DFT results

crystal & space group & theory & harmonic heat capacity at 298 K by r2SCAN [J/(mol K)] \\
\hline
yttrium scandium oxide Y$_{7}$ScO$_{12}$ & C2/c, no. 15 & r2SCAN, harmonic, at constant volume & 400 \\